1. Zn(IO3)(OH) (Cc): r²SCAN+rVV10 and r²SCAN frequency of the strongest IR mode 715 cm-1, maximum IR mode intensity 578 km/mol, total intensity of the IR-active modes 3201 km/mol, highest infrared-active longitudinal optical mode frequency 3676 cm-1
2. Ga₂Al₄O₉ (P3̄c1, no. 165): DFT (r2SCAN) frequency of the strongest IR mode 547 cm-1, maximum IR mode intensity 4539 km/mol, total intensity of the IR-active modes 11887 km/mol, highest infrared-active longitudinal optical mode frequency 844 cm-1
3. SrAl2O4 (P63): DFT (r2SCAN) frequency of the strongest IR mode 824 cm-1, maximum IR mode intensity 712 km/mol, total intensity of the IR-active modes 4187 km/mol, highest infrared-active longitudinal optical mode frequency 935 cm-1
4. Ga₃AlN₄ (P4̄3m, no. 215): DFT (r2SCAN) frequency of the strongest IR mode 572 cm-1, maximum IR mode intensity 5584 km/mol, total intensity of the IR-active modes 7366 km/mol, highest infrared-active longitudinal optical mode frequency 792 cm-1
5. Ba₂EuNbO₆ (C2/c, no. 15): r²SCAN and HSE06 frequency of the strongest IR mode 474 cm-1, maximum IR mode intensity 1761 km/mol, total intensity of the IR-active modes 13746 km/mol, highest infrared-active longitudinal optical mode frequency 754 cm-1
6. alpha-MgH2 (P42/mnm): DFT (r2SCAN) frequency of the strongest IR mode 564 cm-1, maximum IR mode intensity 2059 km/mol, total intensity of the IR-active modes 5717 km/mol, highest infrared-active longitudinal optical mode frequency 1427 cm-1
7. α-cobalt pyrophosphate: r²SCAN+U and HSE06 frequency of the strongest IR mode 1044 cm-1, maximum IR mode intensity 1571 km/mol, total intensity of the IR-active modes 8351 km/mol, highest infrared-active longitudinal optical mode frequency 1242 cm-1
8. In₂MoO₆ (P4₂/mnm, no. 136): DFT (r2SCAN) frequency of the strongest IR mode 505 cm-1, maximum IR mode intensity 3695 km/mol, total intensity of the IR-active modes 14681 km/mol, highest infrared-active longitudinal optical mode frequency 754 cm-1
9. CrV₃O₉ (C2/c, no. 15): r²SCAN+U and HSE06 frequency of the strongest IR mode 814 cm-1, maximum IR mode intensity 4054 km/mol, total intensity of the IR-active modes 20599 km/mol, highest infrared-active longitudinal optical mode frequency 1057 cm-1
10. double perovskite Ba₂NiMoO₆: PBEsol+U frequency of the strongest IR mode 566 cm-1, maximum IR mode intensity 4510 km/mol, total intensity of the IR-active modes 11366 km/mol, highest infrared-active longitudinal optical mode frequency 705 cm-1
11. Te (R-3): r²SCAN+rVV10 and r²SCAN frequency of the strongest IR mode 83 cm-1, maximum IR mode intensity 194 km/mol, total intensity of the IR-active modes 412 km/mol, highest infrared-active longitudinal optical mode frequency 147 cm-1
12. orthopyroxene-type cobalt metasilicate: r²SCAN+U and HSE06 frequency of the strongest IR mode 912 cm-1, maximum IR mode intensity 616 km/mol, total intensity of the IR-active modes 3545 km/mol, highest infrared-active longitudinal optical mode frequency 1113 cm-1